Au2InBSe4 in I-4
functional: PET-OMat-S (machine-learned potential)
conventional cell volume (Z = 2): 381.3 Å³
volume per atom: 23.83 Å³